1. Cs2Sc2UTe6 (#12): r2SCAN+rVV10 avg. Bader charge (Cs) 0.78 e, avg. Bader charge (Sc) 1.71 e, avg. Bader charge (U) 1.80 e, avg. Bader charge (Te) -1.13 e
2. NaLi3MnN3 (R-3): DFT-r2SCAN saturation magnetisation μ_0M_s 0.13 T, P(E_F) 100 %
3. La3Ru2Zn4 (#12): DFT-PBEsol D(E) averaged from about 0.2 eV below to about 0.2 eV above E_F 0.585 states/eV per atom, Voigt–Reuss–Hill shear modulus 21.68 GPa, Hill-averaged Young's modulus 58.79 GPa, Hill-averaged Poisson ratio 0.356, polycrystalline longitudinal elastic wave velocity v_l 3.550 km s⁻¹, S-wave velocity of the polycrystalline material 1.679 km s⁻¹
4. BaAl4S7 (Pmn21), N on S's site, site 4b at 0.25 0.17 0.03: r2SCAN with HSE06 band edges (remark: further charges may be stable) ZPL of the conduction-band-to-defect transition (initial charge state 0) 3.18 eV, relaxation energy E_rel (electron capture, initial charge 0) 0.79 eV, avg. phonon energy (e⁻ capture at q = 0) 51 meV, S (Huang–Rhys, lower bound) for e⁻ capture at q = 0 15.6, classical electron capture barrier ΔE_b (initial charge 0) 1.80 eV, PL band maximum ħω_max for radiative capture of a CBM electron in charge state 0 2.39 eV
5. SrScO(BO3) (#62): DFT-r2SCAN electron Fröhlich parameter α_e 5.24, electron polaron binding energy 391 meV, hole Fröhlich coupling constant 5.15, E_bind of the hole polaron 371 meV, effective LO phonon energy ħω_LO 68 meV
6. Ni5SbAs (#123): DFT-HSE06 largest magnitude of the magnetisation integrated over one Ni-centred atomic sphere 0.32 μ_B
7. AuSnSe2 (#166): r2SCAN+rVV10 reflectivity at 450 nm 28 %, reflectivity at 550 nm 28 %, reflectivity at 633 nm 30 %, reflectivity at 650 nm 31 %
8. YHSe (#187): DFT-r2SCAN energy above the hull (EAH) 0.0 meV atom⁻¹, atomisation energy per atom 4.66 eV per atom, ρ 5.61 g cm⁻³